When CrMo3N4 (space group R-3m, no. 166) is calculated with PBEsol, the D_calc is 8.629 g/cc, the nearest-neighbor distance averaged over all atoms is 2.109 Å, the unit-cell edge length a is 2.854 Å, the c-axis lattice parameter is 32.41 Å and the average Mo-site bond length (6 nearest neighbors) is 2.167 Å.